DFT (r2SCAN) predicts that BaPt₃In₂ (space group P6/mmm, #191) has a volume of the conventional unit cell (Z = 1) of 137.0 Å³ and a volume per atom of 22.84 Å³.